Calculated properties

OsO2Cl2 [I4/mmm], sheet, 2 layers; rVV10 (remark: doubtful); energy of cleavage: 0.36 J/m2